Computed values

With r²SCAN, we obtain for crystalline Pt₃W on a-HfO₂ (remark: a learned potential made the glass; this method failed its lab check) an effective work function of 4.770 eV. With r²SCAN, we obtain for Ti₃Tc on a-HfSiO₄ (remark: a learned potential made the glass; this method failed a lab check: effective work function on HfO₂) an effective work function of 3.99 eV. With r²SCAN, we obtain for crystalline AlMo on a-ZrO₂, with 2 O/nm² at the interface (remark: a learned potential made the glass; this method failed its lab check) an effective work function of 3.657 eV. With r²SCAN, we obtain for Ni₃Ir on a-Al₂O₃ (remark: a learned potential made the glass; this method failed a lab check: effective work function on HfO₂) an effective work function of 4.434 eV. Calculations on crystalline ReW on a-Al₂O₃, with 4.5 O/nm² at the interface with r²SCAN (remark: a learned potential made the glass; this method failed its lab check) yield an effective work function of 4.837 eV. With r²SCAN, we obtain for Tc₃Ta on a-ZrO₂ (remark: a learned potential made the glass; this method failed a lab check: effective work function on HfO₂) an effective work function of 4.076 eV. With r²SCAN, we obtain for Ga on a-ZrO₂ (remark: a learned potential made the glass; this method failed a lab check: effective work function on HfO₂) an effective work function of 3.970 eV. With r²SCAN, we obtain for crystalline TaWN₂ on a-Al₂O₃, with 4.5 O/nm² at the interface (remark: a learned potential made the glass; this method failed its lab check) an effective work function of 4.497 eV. With r²SCAN, we obtain for AlPb on a-SiO₂ (remark: a learned potential made the glass) an effective work function of 3.830 eV, a work function of the parted electrode of 3.832 eV and a unrelaxed work of separation of 0.175 J/m². With r²SCAN, we obtain for Zn₃W on a-Al₂O₃ (remark: a learned potential made the glass; this method failed a lab check: effective work function on HfO₂) an effective work function of 3.911 eV. With r²SCAN, we obtain for Ga3Be on amorphous Al2O3 (remark: a learned potential made the glass; this method failed a lab check: effective work function on HfO₂) an effective work function of 3.955 eV. With r²SCAN, we obtain for Ga₃Si on a-HfO₂ (remark: a learned potential made the glass; this method failed a lab check: effective work function on HfO₂) an effective work function of 3.895 eV. Calculations on IrSi₃ on a-Al₂O₃ with r²SCAN (remark: a learned potential made the glass; this method failed a lab check: effective work function on HfO₂) yield an effective work function of 4.13 eV. With r²SCAN, we obtain for PbW on a-HfO₂ (remark: a learned potential made the glass; this method failed a lab check: effective work function on HfO₂) an effective work function of 4.13 eV. With r²SCAN, we obtain for crystalline MoTc on a-Al₂O₃, with 2 O/nm² at the interface (remark: a learned potential made the glass; this method failed its lab check) an effective work function of 4.285 eV. With r²SCAN, we obtain for Ti₃Mg on a-Al₂O₃ (remark: a learned potential made the glass; this method failed a lab check: effective work function on HfO₂) an effective work function of 3.638 eV.